DFT results

Q: What does r²SCAN give for Ti2GaN in No. 194?
A: The thermal expansion at 300 K (a) is 8.6 ppm/K, the thermal expansion at 300 K (b) is 8.6 ppm/K and the thermal expansion at 300 K (c) is 6.8 ppm/K.

Q: What does r²SCAN give for Zr3Pd2Zn in No. 99?
A: The field gradient Vzz (Zn) is -0.38 ×10²¹ V/m², the field gradient's asymmetry (Zn) is 0.00, the quadrupole coupling size (Zn) is 1.11 MHz and the highest NQR line (Zn) is 0.332 MHz.

Task: estimate the HSE06 result for Si-site Nb in α-Si3N4 (6c site (0.08, 0.51, 0)).
Answer: zero phonon line (electron capture at charge +1) 3.37 eV, relaxation energy (electron capture at charge +1) 0.68 eV, mean phonon energy (electron capture at charge +1) 114 meV, lower bound on the Huang Rhys factor (electron capture at charge +1) 5.9, classical barrier to nonradiative capture (electron capture at charge +1) 2.68 eV and emission peak if radiative (electron capture at charge +1) 2.70 eV

Q: What does a dielectric-dependent hybrid + spin-orbit coupling give for the β-Ga0.75Al1.25O3/β-AlGa0.75In0.25O3 heterojunction, strained to β-Al1.25In0.25Ga0.5O3 (010) (remark: this method failed a lab check: barrier for holes)?
A: The hole barrier from the first layer into the second is 0.006 eV.